Calculated properties

We ran r2SCAN+U on Cl6 Li1 Mg1 Mo1 in P-31c, No. 163 and found that its formation energy is -1.7 eV/atom.
When Sc3Mg7 in C2/m is calculated with r2SCAN, the formation energy is 0.0 eV/atom.